DFT-PBEsol run on BaCa2Bi2 (Cmc21) finished: conventional cell volume = 725.7 Å³, number of formula units Z = 4
DFT (r2SCAN) run on SnSi11 (C222) finished: conventional cell volume (Z = 2) = 391.3 Å³
DFT (r2SCAN) run on aluminum tantalate (AlTaO4) (Pnc2) finished: conventional cell volume (Z = 2) = 121.2 Å³
DFT (r2SCAN) run on Ag2FeCuSb2O8 (P-4) finished: conventional cell volume (14 atoms) = 208.3 Å³
r2SCAN+rVV10 run on Ca11Te9Cl4 (R-3m) finished: conventional cell volume (hexagonal axes, 72 atoms) = 2177 Å³, volume per atom = 30.24 Å³
DFT (r2SCAN) run on Ba2CdF6 (Immm) finished: conventional cell volume = 312.1 Å³, number of atoms in the cell = 18
revTPSS run on Ir3ZnGa2 (P-3m1) finished: conventional cell volume = 81.18 Å³, number of formula units Z = 1
DFT (r2SCAN) run on LiPd2Te (Fm-3m) finished: conventional cell volume = 262.9 Å³, number of atoms in the cell = 16
DFT (r2SCAN) run on Ba3SrNb2O9 (P63/m) finished: conventional cell volume (30 atoms) = 495.9 Å³
r2SCAN+rVV10 run on Na3Mn3BiP2 (C2/m) finished: conventional cell volume (Z = 4) = 753.8 Å³
DFT (r2SCAN) run on Ga4AsSb3 (R3m) finished: conventional cell volume (hexagonal axes) = 655.7 Å³, number of formula units Z = 3
DFT (r2SCAN) run on CsScMo2O8 (P-3m1) finished: conventional cell volume = 238.4 Å³, number of atoms in the cell = 12
DFT (r2SCAN) run on YZrO2N (P63cm) finished: conventional cell volume = 418.2 Å³, number of formula units Z = 6
DFT (LDA) run on AsGaB2N4 (Pm) finished: conventional cell volume = 69.03 Å³, number of atoms in the cell = 8
hybrid DFT (HSE06) run on Li3Al (Fm-3m) finished: conventional cell volume (16 atoms) = 269.0 Å³
DFT (r2SCAN) run on LaYPd6 (P4/mmm) finished: conventional cell volume (Z = 1) = 142.8 Å³